Calculated properties

Mg1 N2 Zn2 (P-3m1) by HSE06 + SOC => undoped a-axis Seebeck coefficient at 900 K -524 μV/K, undoped c-axis Seebeck coefficient at 900 K -728 μV/K
NaPd3Si2 (Imm2) by HSE06 + SOC => undoped a-axis Seebeck coefficient at 300 K -16 μV/K, undoped a-axis Seebeck coefficient at 600 K -30 μV/K, undoped a-axis Seebeck coefficient at 900 K -40 μV/K, Seebeck coefficient along b at zero doping and T = 300 K -8 μV/K, Seebeck coefficient along b at zero doping and T = 600 K -13 μV/K, Seebeck coefficient along b at zero doping and T = 900 K -17 μV/K